DFT results

MnCs₂O₄ (Pnma) by r2SCAN+U → volume of the conventional unit cell (28 atoms) 591.6 Å³